Simulation summary

formula & symmetry & system & method & remark & result \\
\hline
Co4(C2O4)(PO4)2·2H2O & P21/c & - & r2SCAN+U+rVV10 & - & electron effective mass along b 5.5 mₑ; electron effective mass me* at 6° from the (001) normal 33 mₑ \\
Th₂RuPt₃Si₄ (thorium ruthenium platinum silicide) & P4̄m2 & Mössbauer hyperfine parameters of 99Ru & DFT (r2SCAN) & - & isomer shift at Ru nuclei with respect to a metallic Ru absorber -0.40 mm/s; e²qQ for Ru -1.01 mm/s; electric field gradient Vzz at Ru -13.1 ×10²¹ V/m²; (Vxx − Vyy)/Vzz at the Ru site 0.00 \\
CuAlSnSe₄ (copper aluminum tin selenide) & I4̄ & at 600 K & r2SCAN+rVV10 & - & phonon frequency at 50% of cumulative κ_lat (grain size 100 nm) 39 cm⁻¹; phonon frequency at 90% of cumulative κ_lat (grain size 100 nm) 67 cm⁻¹ \\
Hf5ZrC4 & C2/m & - & DFT (r2SCAN) & - & ρλ along the worst axis 36.4 ×10⁻¹⁶ Ω m² \\
Cu₂ZnGeTe₄ (001) with a HoTl (100) overlayer & - & - & r2SCAN+rVV10 & this method failed a lab check: work of separation & work of separation 2.76 J/m2 \\
RbSrErBr₆ (rubidium strontium erbium bromide) & P3̄1c & - & r2SCAN+rVV10 & - & splitting of the top two valence bands 0.00 eV \\
KLaSn₂O₆ (potassium lanthanum tin oxide) & I4̄2m & +2% biaxial strain in the (001) plane & DFT (r2SCAN) & - & εzz (z normal to the (001) plane) -1.333 % \\
ordered Al₂CSe₀.₅S₀.₅ & I4̄ & - & hybrid DFT (HSE06) & - & computed minimum direct band gap 2.29 eV \\
cubic elpasolite Cs₂KYF₆ & - & - & DFT (r2SCAN) & - & Pugh's ductility index (B/G) 2.04; speed of longitudinal sound waves 3.76 km s⁻¹; transverse sound velocity 2.05 km s⁻¹; mean sound speed 2.29 km s⁻¹; ΘD 247 K; lower limit of lattice thermal conductivity 0.57 W m⁻¹ K⁻¹ \\
ZrNbZn₆ intermetallic & P4/mmm & - & optB86b-vdW & - & mean atomic volume 15.7 Å3/atom \\
NH₄V(NH₃)O(PO₄) & P2₁ & - & r2SCAN+U+rVV10 & - & root-mean-square displacement of oxygen atoms along a at 298 K 0.123 Å; b-axis RMS displacement of O at 298 K 0.113 Å; 298 K rms displacement ⟨u_c²⟩^(1/2) of oxygen atoms 0.125 Å; root-mean-square displacement of nitrogen atoms along a at 298 K 0.116 Å; b-axis RMS displacement of N at 298 K 0.118 Å; 298 K rms displacement ⟨u_c²⟩^(1/2) of nitrogen atoms 0.126 Å \\
ordered Cd₀.₅Zn₀.₅Te₀.₅Se₀.₅ & I2₁2₁2₁ & - & r2SCAN + spin-orbit coupling & - & valence-band split-off energy 0.64 eV; spin splitting ΔEVB 0.00 meV; spin splitting ΔCB 0.00 meV \\
Pd₅InGe (palladium indium germanide) & P4/mmm & - & DFT (r2SCAN) & - & mean interband ε″ (800–2500 nm) 27 \\
HfMnRu₂ intermetallic & Fm3̄m & Mössbauer hyperfine parameters of 99Ru & DFT (r2SCAN) & - & isomer shift at Ru nuclei with respect to a metallic Ru absorber -0.18 mm/s; e²qQ for Ru 0.09 mm/s; electric field gradient Vzz at Ru 1.21 ×10²¹ V/m²; (Vxx − Vyy)/Vzz at the Ru site 0.00 \\
HfTaWB₂ (hafnium tantalum tungsten boride) & P4₂/mnm & - & DFT (r2SCAN) & - & mean atomic volume 12.7 Å3/atom \\
CaCuZnAl intermetallic & R3m & - & DFT (r2SCAN) & metallic, and in good metals electrons carry most of the heat & electronic part of the thermal conductivity at 300 K derived from the electrical resistivity via the W–F law 59 W m⁻¹ K⁻¹; Pugh's ductility index (B/G) 1.61; speed of longitudinal sound waves 5.12 km s⁻¹; transverse sound velocity 2.98 km s⁻¹; mean sound speed 3.31 km s⁻¹; ΘD 363 K; lower limit of lattice thermal conductivity 0.84 W m⁻¹ K⁻¹ \\